First-principles data

formula, symmetry, case, functional, result, experiment
CaF2, Pnma, -, r2SCAN meta-GGA, D_calc 3.52 g/cm³; energy relative to the most stable decomposition products 35 meV atom⁻¹; E_coh per atom 5.49 eV atom⁻¹, "CaF2 (Fm-3m): cohesive energy = 5.35 eV per atom; CaF2 (cubic, Fm-3m): density = 3.18 g/cm³ (293 K)"
cubic boron phosphide, -, +1.5% (110) biaxial strain, DFT (PBEsol), D_calc 2.927 g/cm³; mean distance to the closest neighbouring atom 1.967 Å; shortest bond length from P to its first coordination sphere 1.967 Å; d_max from P to its first coordination shell 1.983 Å; lattice strain Δd/d0 of the (110) planes -0.363 %, "unstrained BP (cubic, F-43m): density = 2.97 g/cm³ (theoretical density)"
CdAg3Mg2La3, Amm2, (131) surface, r2SCAN meta-GGA, specific surface energy 0.9 J m-2, -
AgMg3, Fm-3m, -, r2SCAN meta-GGA, mean atomic volume 20 Å^3/atom, -